First-principles data

HSE gives substitutional Mg on the Ti site neighboring substitutional Mg on the Ti site (Mg_Ti–Mg_Ti) in rutile TiO2 (P42/mnm, #136) (remark: sensitive to the host's soft mode; the host may rearrange around Mg_Ti–Mg_Ti(0)) a metastable ε(0/1-) − E_v of 0.80 eV and a metastable E_c − ε(0/1-) of 2.58 eV.